First-principles data

Task: estimate the r2SCAN+rVV10 result for V2BC (Amm2).
Answer: unit cell volume 68.12 Å³ and number of formula units Z 2